DFT results

## La2MgPd3Si4 (lanthanum magnesium palladium silicide) [P-4m2, tetragonal]
r²SCAN results
modulus of elasticity in shear: 55.6 GPa
Young's modulus: 143 GPa
Poisson's ratio σ: 0.29
density: 6.42 g/cm^3
bulk modulus B: 111 GPa
universal anisotropic index: 0.30

## V3W2O12 (vanadium tungsten oxide) [Pbcn, orthorhombic]
r2SCAN+U results
calculated width of the forbidden gap in the insulating spin sub-band: 3.30 eV

## Na2Pb3ThSe6 (sodium lead thorium selenide) [C2/m, monoclinic]
r2SCAN+rVV10 results
principal component of the electric field gradient at the sodium site: -0.142 ×10²¹ V/m²
sodium electric field gradient (EFG) asymmetry parameter: 0.48
Na quadrupolar coupling magnitude: 0.357 MHz
Na NQR frequency ν_NQR (highest line): 0.185 MHz
principal component of the electric field gradient at the thorium site: 6.43 ×10²¹ V/m²
thorium electric field gradient (EFG) asymmetry parameter: 0.75

## Fm-3m TiN(100) on Fm-3m NaH(100)
r2SCAN+rVV10 results
remark: this method failed a lab check: work of separation
work of separation: 0.47 J m-2

## Y2MoO6 (yttrium molybdenum oxide) [I41/acd, tetragonal]
HSE results
high-frequency relative permittivity: 4.04
optical refractive index: 2.01
birefringence Δn: 0.015
reflectance in the transparent region below the gap: 0.113
electronic polarizability: 13.9 Å³ per formula unit

## S7TeW3Zr [P3m1, trigonal], external pressure of 1 GPa
HSE06+D3(BJ) results
calculated band gap: 0.00 eV

## intermetallic BaAuInAl2 [I4mm, tetragonal]
r²SCAN results
worst-axis ρ0λ: 23.1 ×10⁻¹⁶ Ω m²

## CGd2N2O2 [P-3m1, trigonal]
HSE results
harmonic mean of the directional hole effective masses: 2.878 mₑ
largest on-site spin moment: 6.924 μB